| Crystal | Symmetry | Theory | Volume of the conventional unit cell (6 atoms) [Å³] | Volume per atom [Å³] |
|---|---|---|---|---|
| Fe2AgAl3 | P4/mmm | r²SCAN | 80.46 | 13.41 |